First-principles data

Formula	Space group	System	Functional	Remark	Result
trigonal cobalt aluminum silicide Co2AlSi2	P-3m1	absolute temperature 300 K	r2SCAN	metallic, and in good metals electrons carry most of the heat; the lattice part leaves out scattering by electrons, so may be too high	κe (Wiedemann–Franz, 300 K) 87 W/(m·K); phonon thermal conductivity along the a axis 16 W/(m·K); LTC along the b-axis 16 W/(m·K); LTC along the c-axis 13 W/(m·K)
monoclinic W-Mo compound WMo	P21/m	-	r2SCAN	metallic, and in good metals electrons carry most of the heat	κe (Wiedemann–Franz, 300 K) 130 W/(m·K); B/G ratio 2.07; compressional wave velocity 5.76 km s⁻¹; speed of sound (transverse waves) 3.12 km s⁻¹; average sound speed v_avg 3.48 km s⁻¹; ΘD 414 K; amorphous limit of the lattice thermal conductivity 1.1 W/(m·K)
DyCuGe	P63mc	-	r2SCAN	metallic, and in good metals electrons carry most of the heat	κe (Wiedemann–Franz, 300 K) 20 W/(m·K); B/G ratio 1.64; compressional wave velocity 4.36 km s⁻¹; speed of sound (transverse waves) 2.53 km s⁻¹; average sound speed v_avg 2.81 km s⁻¹; ΘD 315 K; amorphous limit of the lattice thermal conductivity 0.74 W/(m·K)
LaSc4Pd5	P4/mmm	-	r2SCAN	metallic, and in good metals electrons carry most of the heat	κe (Wiedemann–Franz, 300 K) 41 W/(m·K); B/G ratio 2.98; compressional wave velocity 4.62 km s⁻¹; speed of sound (transverse waves) 2.22 km s⁻¹; average sound speed v_avg 2.50 km s⁻¹; ΘD 279 K; amorphous limit of the lattice thermal conductivity 0.71 W/(m·K)
hexagonal titanium indium aluminum carbide Ti4InAlC2	P-6m2	-	r2SCAN	metallic, and in good metals electrons carry most of the heat	κe (Wiedemann–Franz, 300 K) 62 W/(m·K); B/G ratio 1.24; compressional wave velocity 7.58 km s⁻¹; speed of sound (transverse waves) 4.72 km s⁻¹; average sound speed v_avg 5.20 km s⁻¹; ΘD 636 K; amorphous limit of the lattice thermal conductivity 1.6 W/(m·K)
orthorhombic Y-Pd-Ga compound YPdGa2	Cmcm	-	r2SCAN	metallic, and in good metals electrons carry most of the heat	κe (Wiedemann–Franz, 300 K) 32 W/(m·K); B/G ratio 1.93; compressional wave velocity 4.88 km s⁻¹; speed of sound (transverse waves) 2.70 km s⁻¹; average sound speed v_avg 3.01 km s⁻¹; ΘD 340 K; amorphous limit of the lattice thermal conductivity 0.82 W/(m·K)
cubic Rh-Au compound RhAu7	Fm-3m	-	r2SCAN	metallic, and in good metals electrons carry most of the heat	κe (Wiedemann–Franz, 300 K) 47 W/(m·K); B/G ratio 9.56; compressional wave velocity 3.21 km s⁻¹; speed of sound (transverse waves) 0.97 km s⁻¹; average sound speed v_avg 1.11 km s⁻¹; ΘD 128 K; amorphous limit of the lattice thermal conductivity 0.43 W/(m·K)
BaCaZn2Ga2	P-3m1	-	r2SCAN	metallic, and in good metals electrons carry most of the heat	κe (Wiedemann–Franz, 300 K) 21 W/(m·K); B/G ratio 1.38; compressional wave velocity 4.20 km s⁻¹; speed of sound (transverse waves) 2.55 km s⁻¹; average sound speed v_avg 2.81 km s⁻¹; ΘD 289 K; amorphous limit of the lattice thermal conductivity 0.62 W/(m·K)
cubic Sc-Rh-Al compound ScRh2Al	Fm-3m	-	r2SCAN	metallic, and in good metals electrons carry most of the heat	κe (Wiedemann–Franz, 300 K) 99 W/(m·K); B/G ratio 1.88; compressional wave velocity 6.28 km s⁻¹; speed of sound (transverse waves) 3.50 km s⁻¹; average sound speed v_avg 3.90 km s⁻¹; ΘD 473 K; amorphous limit of the lattice thermal conductivity 1.2 W/(m·K)
hexagonal magnesium tantalum boride MgTa3B8	P6/mmm	-	r2SCAN	metallic, and in good metals electrons carry most of the heat	electronic contribution to the thermal conductivity (WF law, PBEsol, 300 K) 41 W/(m·K); B/G ratio 1.23; compressional wave velocity 7.30 km s⁻¹; speed of sound (transverse waves) 4.55 km s⁻¹; average sound speed v_avg 5.02 km s⁻¹; ΘD 712 K; amorphous limit of the lattice thermal conductivity 2.1 W/(m·K)
tetragonal Sr-Pb compound Sr2Pb3	P4/mbm	-	r2SCAN	metallic, and in good metals electrons carry most of the heat	κe (Wiedemann–Franz, 300 K) 12 W/(m·K); B/G ratio 2.24; compressional wave velocity 2.69 km s⁻¹; speed of sound (transverse waves) 1.43 km s⁻¹; average sound speed v_avg 1.59 km s⁻¹; ΘD 145 K; amorphous limit of the lattice thermal conductivity 0.29 W/(m·K)